Simulation summary

[r²SCAN] BaEuF4 (space group P21/m, No. 11): percentage of the positive CTE contribution offset by negative-Grüneisen modes at 300 K (r2SCAN) = 0.00 %, mean linear CTE mismatch with 17 × 10⁻⁶/K at 300 K (r2SCAN) = 7.4 ×10⁻⁶ K⁻¹
[r²SCAN+rVV10 with HSE06 band edges] GaAl4Sb5 (space group Imm2), Sb vacancy, site 2b at 0 0.5 0.75, in the growth that favours it most (remark: further charges may be stable): charge-state -3 formation energy (E_F at the VB maximum) = 5.54 eV
[r²SCAN+rVV10] NaNbSe2 (space group P63/mmc, No. 194): E_form = -1.19 eV atom⁻¹
[r²SCAN with HSE06 band edges] CdZn4S5 (space group P3m1), S vacancy, site 1b at 1/3 2/3 0.77 (remark: further charges may be stable): transition level ε(2+/0) measured from the VBM = 1.44 eV, transition level ε(2+/0) measured down from the CBM = 1.12 eV
[r²SCAN+rVV10 and HSE06] TlCu(CO3)(OH) (space group P63/m): highest infrared-active longitudinal optical mode frequency = 3765 cm-1
[PET-OMAD-S (machine-learned potential)] AlSi4Mo5 (space group P4/mmm): atomic volume = 14.0 Å³ per atom
[r²SCAN+rVV10 with HSE06 band edges] Ba4S3Se (space group Cmmm, No. 65), H interstitial, optimal growth conditions for forming the defect: formation energy with the Fermi level at midgap = 1.22 eV
[rev-vdW-DF2] Ag2Ti (10-11) (space group P6/mmm, No. 191), 4.5 Å thin film: work function Φ = 4.45 eV
[r²SCAN+rVV10] hexagonal cadmium (0001)/orthorhombic magnesium silicon nitride (010) interface (remark: this method failed a lab check: work of separation): ideal work of separation (W_sep) = 0.702 J/m^2
[r²SCAN] Nb4SnTi (space group Cmmm, No. 65): shear modulus of elasticity = 56.3 GPa, modulus of elasticity in tension = 151 GPa, Poisson ratio (ν) = 0.34, ρ = 8.11 g cm⁻³, bulk modulus = 156 GPa, elastic anisotropy (universal index) = 0.29
[r²SCAN] PbCdTeO6 (space group P-31c): effective mass of electrons = 0.24 m_e
[r²SCAN+rVV10] AuCl2Rb (space group R-3m, No. 166): conduction-band density-of-states effective mass = 0.78 m_e, effective DOS N_c (T = 300 K) = 1.7e+19 cm^-3, splitting between the lowest and second-lowest conduction bands = 2.91 eV, hole mass = 4.0 m_e, valence band DOS mass = 8.0 m_e, effective density of states at the valence band edge at 300 K = 5.7e+20 cm^-3